Calculated properties

Task: estimate the r²SCAN + SOC result for n-type carriers in 1T-titanium diselenide (remark: The undoped crystal's own electrons and holes change the coefficient by 10 μV/K or more up to 10²¹ per cm³ at 300 K, up to 10²¹ at 600 K and up to 10²¹ at 900 K, and the second set's often at heavier doping and lower temperature too. Those values hang on the overlap, and on giving electrons and holes the same relaxation time. r2SCAN can close a real gap. HSE06 gives these bands no gap).
Answer: max. power factor/τ (T = 300 K) 7.6 ×10¹⁰ W/(m K² s), max. power factor/τ (T = 600 K) 18 ×10¹⁰ W/(m K² s) and max. power factor/τ (T = 900 K) 21 ×10¹⁰ W/(m K² s)

Task: estimate the r²SCAN + SOC result for n-type carriers in hexagonal zinc metatitanate.
Answer: max. power factor/τ (T = 300 K) 34 ×10¹⁰ W/(m K² s), max. power factor/τ (T = 600 K) 39 ×10¹⁰ W/(m K² s) and max. power factor/τ (T = 900 K) 39 ×10¹⁰ W/(m K² s)